DFT results

Cl6 Cs2 Ga1 Li1 (P-3m1, #164)
functional: PBEsol
low-frequency dielectric constant: 8

rock-salt CsCl
functional: r2SCAN and r2SCAN+rVV10
low-frequency dielectric constant: 5
experiment: CsCl (phase not stated): static permittivity = 7.2 (single crystal, low frequency)

yttrium gallium garnet (Y3Ga5O12)
functional: r2SCANh
low-frequency dielectric constant: 12
experiment: static permittivity = 11.56 (ceramic, microwave frequency)

brookite TiO2 (Pbca, #61)
functional: PBEsol
low-frequency dielectric constant: 64
experiment: static permittivity = 78 (brookite, mean over directions)

Bi1 Sc1 Se3 (P2_1/m, #11)
functional: PBEsol
remark: doubtful
low-frequency dielectric constant: 32

Cd1 Mg2 O8 Pt2 Zn1 (Imm2, #44)
functional: PBEsol
remark: doubtful
low-frequency dielectric constant: 10

Br1 Cl5 Cs2 Ge1 (I4mm, #107)
functional: r²SCAN
low-frequency dielectric constant: 5

Ba1 O11 Ti5 (P2_1/c, #14)
functional: r²SCAN
low-frequency dielectric constant: 49
experiment: static permittivity = 41 (ceramic, at 10 GHz, hot pressed)

H1 Mg1 P1 Ra1 (P3m1, #156), (0001) biaxial strain, ε = +0.5%
functional: PBEsol
low-frequency dielectric constant: 15

AlNbO4 (I-4m2)
functional: PBEsol
low-frequency dielectric constant: 23
experiment: AlNbO4 (C2/m): static permittivity = 12 (ceramic, at microwave frequency)

Ag1 La3 S7 Sn1 (P6_3, #173)
functional: r²SCAN
low-frequency dielectric constant: 16

γ-Ti3O5 (C2/c, #15)
functional: PBEsol+U
low-frequency dielectric constant: 38